Simulation summary

Calculations on Rb2PdC2 (P-3m1) (on the lattice of K2PdC2) with DFT (PBEsol) yield a static dielectric constant of 10.1. With r2SCAN+rVV10, we obtain for BaRbBr3 (R3c) a static dielectric constant of 5.4. With DFT (PBEsol), we obtain for Na2O (Fm-3m) a static dielectric constant of 7.3. In experiments on Na2O (Fm-3m), the static permittivity is 15 (at 450 MHz). With r2SCAN+D3(BJ)-ATM, we obtain for KZnLaH6 (P3m1) (+4.5% shear strain between [0001] and [1-100]) a static dielectric constant of 31.2. Calculations on Ti2O6Te (P2_1) with r2SCAN+D4 yield a static dielectric constant of 49.5. Calculations on BeY2O4 (Pnma) with DFT (r2SCAN) yield a static dielectric constant of 13.0. With DFT (PBEsol), we obtain for AlGa2P2As (I-4m2) a static dielectric constant of 12.8. With DFT (r2SCAN), we obtain for TiBeO3 (Pmc2_1) a static dielectric constant of 11.3. With DFT (r2SCAN), we obtain for NaTe2O6 (P1) a static dielectric constant of 12.5. With DFT (r2SCAN), we obtain for wurtzite MgTe (P63mc) (at 6 GPa) a static dielectric constant of 6.7. When MgTe (β, wurtzite, P63mc) at ambient pressure is measured, the static permittivity is 6.1. Calculations on BiAgI4 (Imma) with r2SCAN+rVV10 yield a static dielectric constant of 16.9. With r2SCAN+rVV10, we obtain for HgK4P2 (R-3m) a static dielectric constant of 7.6. Calculations on Mg3Tb2Si3O12 (Iba2) with DFT (r2SCAN) yield a static dielectric constant of 11.3. With r2SCAN+rVV10, we obtain for Ca2HgF6 (P-3m1) a static dielectric constant of 7.9. With DFT (r2SCAN), we obtain for BaCa2TiO5 (Immm) a static dielectric constant of 33.6. Calculations on cubic ZrBaO3 (Pm-3m) (uniaxial strain ε = +0.8% along [111]) with DFT-LDA (remark: doubtful) yield a static dielectric constant of 56.4. As measured, unstrained ZrBaO3 (cubic perovskite, Pm-3m) has a static permittivity of 43.